Crystal, Symmetry, Theory, Result
triclinic Re2Sb4O13, #2, r²SCAN+rVV10, number of 2p electrons per oxygen atom in filled states 4.8; occupied O 2p band centre relative to the VBM -3.19 eV
K2HoWO4(PO4), Ibca, r2SCAN, number of 3p electrons per potassium atom in filled states 6.0; occupied K 3p band centre relative to the VBM -11.02 eV; number of 5d electrons per holmium atom in filled states 1.2; occupied Ho 5d band centre relative to the VBM -3.05 eV; number of 5d electrons per tungsten atom in filled states 3.2; occupied W 5d band centre relative to the VBM -3.54 eV
monoclinic Ba2Cu2IrO6, #12, r²SCAN+U, number of 2p electrons per oxygen atom in filled states 5.1; occupied O 2p band centre relative to the VBM -3.62 eV
Mg8PdPt2, Immm, r2SCAN, number of 4d electrons per palladium atom in filled states 9.7; EF-referenced center of mass of the occupied Pd 4d partial DOS -3.14 eV; number of 5d electrons per platinum atom in filled states 9.5; EF-referenced center of mass of the occupied Pt 5d partial DOS -3.41 eV
orthorhombic HfTi2Ir2In3, #38, r2SCAN, number of 5s electrons per indium atom in filled states 1.1; EF-referenced center of mass of the occupied In 5s partial DOS -6.46 eV; number of 5p electrons per indium atom in filled states 2.3; EF-referenced center of mass of the occupied In 5p partial DOS -3.51 eV
Cs2RbAg2Br7, I4/mmm, r²SCAN+rVV10, number of 4p electrons per bromine atom in filled states 5.6; EF-referenced center of mass of the occupied Br 4p partial DOS -1.91 eV
tetragonal HfCoGa5, #123, r2SCAN, number of 4p electrons per gallium atom in filled states 2.1; EF-referenced center of mass of the occupied Ga 4p partial DOS -4.43 eV
tetragonal BaMgPdGe2, #119, r2SCAN, number of 4p electrons per germanium atom in filled states 3.5; EF-referenced center of mass of the occupied Ge 4p partial DOS -2.19 eV
monoclinic La6Sb3AsS2, #12, r²SCAN+rVV10, number of 5d electrons per lanthanum atom in filled states 2.0; number of 4f electrons per lanthanum atom in filled states 0.2; EF-referenced center of mass of the occupied La 4f partial DOS -2.02 eV; number of 5s electrons per antimony atom in filled states 1.5; EF-referenced center of mass of the occupied Sb 5s partial DOS -9.02 eV; number of 5p electrons per antimony atom in filled states 3.7
orthorhombic TiCu2Al3, #65, r2SCAN, number of 3d electrons per titanium atom in filled states 3.2; EF-referenced center of mass of the occupied Ti 3d partial DOS -1.62 eV; number of 3d electrons per copper atom in filled states 9.7; EF-referenced center of mass of the occupied Cu 3d partial DOS -3.67 eV; number of 3p electrons per aluminum atom in filled states 2.4; EF-referenced center of mass of the occupied Al 3p partial DOS -3.80 eV
cubic SrLaAgGe, #216, r2SCAN, number of 4s electrons per germanium atom in filled states 1.6; EF-referenced center of mass of the occupied Ge 4s partial DOS -8.14 eV; number of 4p electrons per germanium atom in filled states 3.5; EF-referenced center of mass of the occupied Ge 4p partial DOS -1.78 eV
CsKNa2Se2, P4mm, r²SCAN+rVV10, number of 5p electrons per cesium atom in filled states 5.9; occupied Cs 5p band centre relative to the VBM -8.02 eV; number of 3p electrons per potassium atom in filled states 6.0; occupied K 3p band centre relative to the VBM -13.96 eV; number of 4p electrons per selenium atom in filled states 5.4; occupied Se 4p band centre relative to the VBM -0.65 eV
YMo2Ge2C, P4/mmm, r2SCAN, number of 4p electrons per germanium atom in filled states 2.8; EF-referenced center of mass of the occupied Ge 4p partial DOS -3.75 eV; number of 2p electrons per carbon atom in filled states 3.1; EF-referenced center of mass of the occupied C 2p partial DOS -4.34 eV
triclinic C10H8N2O, #2, r²SCAN+rVV10, number of 2p electrons per nitrogen atom in filled states 3.5; occupied N 2p band centre relative to the VBM -3.43 eV
orthorhombic Y2PdGe3, #25, r2SCAN, number of 4d electrons per yttrium atom in filled states 2.0; EF-referenced center of mass of the occupied Y 4d partial DOS -2.65 eV; number of 4d electrons per palladium atom in filled states 9.3; EF-referenced center of mass of the occupied Pd 4d partial DOS -3.73 eV; number of 4s electrons per germanium atom in filled states 1.3; EF-referenced center of mass of the occupied Ge 4s partial DOS -9.20 eV
monoclinic C11H11NO4, #4, r²SCAN+rVV10, number of 2p electrons per nitrogen atom in filled states 3.9; occupied N 2p band centre relative to the VBM -5.23 eV